Calculations on AlSb (space group F-43m) with LDA yield a unit cell volume of 227.0 Å³ and a number of formula units Z of 4. With r2SCAN, we obtain for GaHf27Zr26N54 (space group P-1) a unit cell volume (Z = 1) of 1275 Å³. With LDA, we obtain for MgCu2SnS4 (space group P-42m) a unit cell volume (Z = 1) of 157.5 Å³. Calculations on α-aluminum with r2SCAN yield a unit cell volume (4 atoms) of 63.71 Å³ and a volume per atom of 15.93 Å³. Calculations on wurtzite-derived Zn3WN4 with r2SCAN yield a unit cell volume of 194.9 Å³ and a number of formula units Z of 2. With LAK, we obtain for Ba2GaSe4 (space group P21/c) a unit cell volume (Z = 8) of 1814 Å³. With WC, we obtain for lithium aluminum disulfide (space group I-42d) a unit cell volume (Z = 4) of 318.2 Å³. With r2SCAN+rVV10, we obtain for C24H20Cl2O2 (space group P-1) a unit cell volume of 461.8 Å³ and a number of atoms in the cell of 48.